Calculations on ZnAlF5·2H2O in Imma with r2SCAN yield a 1s orbital population per H atom (occupied states) of 0.3, a normalized first moment of the occupied H 1s projected density of states about the VBM of -6.27 eV, a 2p orbital population per F atom (occupied states) of 5.7 and a normalized first moment of the occupied F 2p projected density of states about the VBM of -2.82 eV. With PET-OMAD-S (machine-learned potential), we obtain for the (101) facet of calcium tungsten oxide in No. 88 (d_slab = 4.7 Å) a surface energy per unit area of 0.49 J m-2. With HSE06, we obtain for SrCa2SnTe4 in I4/mmm a calculated VBM–CBM gap of 1.30 eV. Calculations on the (111) facet of nickel indium nitride Ni6In2N in No. 225 (d_slab = 8.7 Å) with PBEsol yield a WF of 4.84 eV. Calculations on Ba2PtCu3Sb4 in P-4m2 with r2SCAN yield a worst-axis ρ0λ of 46.2 ×10⁻¹⁶ Ω m². With r²SCAN+SOC, we obtain for electrons in LiN3·H2O in P63/mcm a S (600 K, doping 1e+18 cm⁻³) of -654 μV/K, a S (600 K, doping 1e+19 cm⁻³) of -456 μV/K, a S (600 K, doping 1e+20 cm⁻³) of -261 μV/K and a S (600 K, doping 1e+21 cm⁻³) of -90 μV/K. Calculations on ordered Ba0.5Sr0.5ZrO3 in No. 123 with r2SCAN yield a formation enthalpy of -3.57 eV/atom. With r²SCAN+rVV10 with HSE06 band edges, we obtain for Fd-3m PrMg2(100) on I4/mmm BaO2(001) (remark: this method failed a lab check: a barrier's change between two metals on one substrate; 4f levels left out) an n-SBH of 0.72 eV and a p-SBH of 3.13 eV. Calculations on NaLi2Sb in Fm-3m with PBEsol on HSE06 bands+SOC yield a 300 K electron mobility averaged over x, y and z of 184.7 cm2/V·s and a direction-averaged hole drift mobility at 300 K of 117.7 cm2/V·s. With r2SCAN, we obtain for the Ho-Ni-Ga compound HoNiGa in No. 62 a CIE L* of 78, an a* value of 1, a b* of 7 and a C* (CIELAB color) of 7. Calculations on rubidium hydroxide in No. 11 with r2SCAN yield an average volume per atom of 16.8 Å³ per atom. With r²SCAN+SOC, we obtain for the zirconium chromium silicide Zr2Cr3Si in No. 63 an anisotropy constant K of 0.22 MJ/m³, a magnetocrystalline energy of 0.045 meV per magnetic atom, a magnetocrystalline anisotropy field μ₀H_A of 1.9 T, a magnetic hardness parameter of 1.77, an upper bound on (BH)_max of 18 kJ/m³ and a spin magnetization μ₀M of 0.30 T. With HSE06+SOC, we obtain for Cu2CdSiTe2Se2 in No. 42 a ni(600 K) of 5.3e+14 cm^-3 and a ni(900 K) of 4.2e+16 cm^-3. With r²SCAN+rVV10, we obtain for Tl3OCl in No. 194 a 3p orbital population per Cl atom (occupied states) of 5.5 and a normalized first moment of the occupied Cl 3p projected density of states about the VBM of -2.61 eV. With r2SCAN, we obtain for the Sc-Pt-Cu compound Sc4Pt2Cu in No. 166 an elastic stiffness C11 of 154 GPa, an elastic stiffness C12 of 98.7 GPa, an elastic stiffness C13 of 84.5 GPa, an elastic stiffness C33 of 156 GPa, an elastic stiffness C44 of 41.0 GPa and an elastic stiffness C14 of -1.7 GPa. With HSE06, we obtain for a fluorine–vacancy defect pair (F_O–V_O) in disilicon dinitride oxide in No. 36 (remark: at or just beyond a band edge in HSE06) a (2-/3-) triple acceptor level above the valence band of 6.70 eV and a (2-/3-) triple acceptor level below the conduction band of -0.09 eV. With r²SCAN-L, we obtain for the V-Ta compound V5Ta in No. 189 a near-Fermi-level density of states (DOS, window half-width ≈ 0.2 eV) of 1.678 states/eV per atom. Calculations on Na2ZnGe2S6 in No. 9 with r2SCAN yield a Pugh ratio (K/G) of 1.74, a longitudinal elastic wave velocity (vl) of 3.92 km/s, a sound velocity vT (shear mode) of 2.24 km/s, a Debye-averaged speed of sound of 2.49 km/s, a characteristic Debye temperature Θ of 259 K and a glass limit of κ_lat of 0.57 W/(m·K). Calculations on the zirconium titanium boride ZrTi2B6 in No. 166 with r2SCAN (remark: without LO-TO splitting) yield a highest phonon wavenumber at q = 0 (without LO–TO splitting) of 874 1/cm. With r2SCAN, we obtain for the yttrium nickel germanide YNi6Ge4 in No. 187 a plasma frequency along the a axis of 2.9 eV and a ħω_p,c of 3.6 eV. Calculations on the Co-Rh-Ga compound CoRhGa2 in No. 123 with r2SCAN yield a closest Co–Ga contact distance of 2.56 Å and a closest Rh–Ga contact distance of 2.56 Å. With r2SCAN, we obtain for Ti2W7 in P-3m1 a calculated SOC-corrected band gap of 0.00 eV. With r²SCAN+D3(BJ), we obtain for InAlS3 in R3m (+1.5% biaxial strain in the (0001) plane) a strain energy per atom of 4.315 meV/atom and a ⟨σ∥⟩ (tension positive) of 2.111 GPa. With r²SCAN+rVV10 with HSE06 band edges, we obtain for cubic AlP(110) deposited on rhombohedral InGaZnO4(11-20) a valence-band edge of the film above that of the substrate of 1.67 eV and a conduction-band edge of the film above that of the substrate of 0.946 eV.